Simulation summary

Formula & System & Method & Computed band-gap energy [eV] \\
\hline
ordered Sb2S1.5Se1.5 & 2D sheet & HSE06@PBE & 1.63 \\